Q: What does PBEsol give for RuB2-type B$_2$Os?
A: The conventional cell volume is 54.30 Å³, the number of atoms in the cell is 6 and the volume per atom is 9.050 Å³.

Task: estimate the PET-OMat-S (machine-learned potential) result for CuLaSi (No. 194).
Answer: conventional cell volume (6 atoms) 128.6 Å³

Task: estimate the PBEsol result for CdH2F4 (Fddd).
Answer: conventional cell volume 578.7 Å³ and number of atoms in the cell 56

Task: estimate the MACE-MPA-0 (machine-learned potential) result for AlAs$_2$Ga$_2$Sb$_5$ (No. 160).
Answer: conventional cell volume (hexagonal axes, 30 atoms) 909.6 Å³ and volume per atom 30.32 Å³

Q: What does r2SCAN give for In4PSb3 (Pmm2)?
A: The conventional cell volume is 261.1 Å³, the number of formula units Z is 1 and the volume per atom is 32.64 Å³.

Q: What does HSE06 give for TaRu2Ag (I-4m2)?
A: The conventional cell volume is 120.3 Å³, the number of formula units Z is 2 and the volume per atom is 15.04 Å³.

Task: estimate the MACE-MPA-0 (machine-learned potential) result for ordered Si$_{0.5}$Ge$_{0.25}$Sn$_{0.25}$ (No. 160).
Answer: conventional cell volume (hexagonal axes) 293.0 Å³ and number of atoms in the cell 12

Task: estimate the HSE06 result for Y2Ru2Ga (Immm).
Answer: conventional cell volume 198.9 Å³, number of formula units Z 2 and volume per atom 19.89 Å³

Task: estimate the GFN1-xTB (tight binding) result for Ga$_3$InP$_3$Sb (No. 160).
Answer: conventional cell volume (hexagonal axes) 585.4 Å³, number of formula units Z 3 and volume per atom 24.39 Å³

Task: estimate the MACE-MPA-0 (machine-learned potential) result for C$_2$CuInO$_6$ (No. 148).
Answer: conventional cell volume (hexagonal axes, Z = 3) 331.6 Å³

Q: What does PBEsol give for MgCd4Se5 (I-4)?
A: The conventional cell volume is 554.0 Å³ and the number of formula units Z is 2.

Q: What does r2SCAN give for As$_2$Ba$_3$Sb (No. 189)?
A: The conventional cell volume (Z = 2) is 466.5 Å³ and the volume per atom is 38.88 Å³.

Q: What does HSE06 give for Rb2Zn3Se4 (Ibam)?
A: The conventional cell volume is 999.0 Å³, the number of formula units Z is 4 and the volume per atom is 27.75 Å³.

Q: What does r2SCAN+SOC give for CuMoZr$_2$ (No. 123)?
A: The conventional cell volume (4 atoms) is 71.96 Å³ and the volume per atom is 17.99 Å³.

Q: What does r2SCAN+D3(BJ) give for half-Heusler CaLiP?
A: The conventional cell volume is 269.3 Å³ and the number of atoms in the cell is 12.

Q: What does r2SCAN give for AlMg$_2$NaTe$_4$ (No. 121)?
A: The conventional cell volume (Z = 2) is 542.9 Å³ and the volume per atom is 33.93 Å³.